Formula	Symmetry	Functional	Remark	Result
PtCoSi	F-43m	HSEsol	-	volume of the unit cell (12 atoms) 157.8 Å³
Sc2GaN3	P-3m1	PET-OMAD-S (machine-learned potential)	-	volume of the unit cell 63.33 Å³; number of atoms in the cell 6; volume per atom 10.56 Å³
TlCuO	C2/m	r²SCAN+U	-	volume of the unit cell 247.2 Å³; number of formula units Z 4; volume per atom 20.60 Å³
CaZn2O3	Cc	DFT-r2SCAN	-	volume of the unit cell 315.1 Å³; number of atoms in the cell 24
NaTaH4	P4/mmm	DFT-r2SCAN	-	volume of the unit cell (Z = 1) 52.92 Å³
TlCu2VS4	I-4	DFT-r2SCAN	-	volume of the unit cell (16 atoms) 427.5 Å³
Co2NiCu	Cm	DFT-PBEsol	-	volume of the unit cell 85.12 Å³; number of atoms in the cell 8
YGaAlAs3	C2221	DFT-PBEsol	-	volume of the unit cell 621.4 Å³; number of formula units Z 4
Rb2CoGaS4	C2	DFT-r2SCAN	-	volume of the unit cell (Z = 2) 448.8 Å³
VPt2Al4	R-3m	DFT-PBEsol	not the ground state	volume of the unit cell (hexagonal axes, 21 atoms) 321.4 Å³
LaPt	Cmcm	DFT-r2SCAN	-	volume of the unit cell (8 atoms) 203.0 Å³
Hg4SSeTe2	P4/mmm	SevenNet-l3i5 (machine-learned potential)	-	volume of the unit cell 211.5 Å³; number of formula units Z 1; volume per atom 26.44 Å³
HgGaO2	P63/mmc	PET-MAD-S 1.6 (machine-learned potential)	-	volume of the unit cell 103.8 Å³; number of formula units Z 2
PbTiGeO5	C2/c	PET-OMAD-S (machine-learned potential)	-	volume of the unit cell 413.5 Å³; number of formula units Z 4; volume per atom 12.92 Å³
CuSnBi	F-43m	DFT (LDA)	-	volume of the unit cell (Z = 4) 276.3 Å³
HgInGa4Te8	P-42m	DFT-PBEsol	-	volume of the unit cell 439.3 Å³; number of atoms in the cell 14
RbCaSbI6	P312	DFT-HSE06	-	volume of the unit cell 447.9 Å³; number of formula units Z 1; volume per atom 49.77 Å³
Li2SnO3	Cmmm	TPSS	-	volume of the unit cell 127.0 Å³; number of formula units Z 2
Zr2Se5	P21/m	r²SCAN+rVV10	-	volume of the unit cell (14 atoms) 348.3 Å³
CH6Br3HgP	P1	r²SCAN+rVV10	-	volume of the unit cell 839.5 Å³; number of atoms in the cell 48
Cu2TiCr3S8	R-3m	DFT-PBEsol	-	volume of the unit cell (hexagonal axes) 690.9 Å³; number of atoms in the cell 42; volume per atom 16.45 Å³
Ca4HfO4	P4/nmm	DFT-r2SCAN	-	volume of the unit cell (18 atoms) 267.7 Å³
La2Pd4GaAl3	P-4m2	DFT-r2SCAN	-	volume of the unit cell (10 atoms) 196.9 Å³
Hf2ZrGeO8	Pmm2	DFT-PBE	-	volume of the unit cell 134.0 Å³; number of atoms in the cell 12
Na5Ni3H12	Im-3m	DFT-PBE	-	volume of the unit cell 356.4 Å³; number of formula units Z 2; volume per atom 8.910 Å³
Al4PSb3	R3m	DFT-r2SCAN	-	volume of the unit cell (hexagonal axes) 651.5 Å³; number of formula units Z 3
BaCa	Pm-3m	DFT-PBE	-	volume of the unit cell (2 atoms) 105.8 Å³
KRhO2	R3m	MACE-MPA-0 (machine-learned potential)	-	volume of the unit cell (hexagonal axes, Z = 3) 161.4 Å³
YSn4O(PO4)3	P63	r²SCAN+rVV10	-	volume of the unit cell 581.7 Å³; number of formula units Z 2
Rh2WO6	P42/mnm	r²SCAN+U	-	volume of the unit cell 194.2 Å³; number of atoms in the cell 18
Sb2SSeTe	P21/m	SevenNet-0 (machine-learned potential)	-	volume of the unit cell (10 atoms) 313.5 Å³; volume per atom 31.35 Å³
NaAgCaPbCl6	R3	DFT-r2SCAN	-	volume of the unit cell (hexagonal axes) 815.7 Å³; number of formula units Z 3; volume per atom 27.19 Å³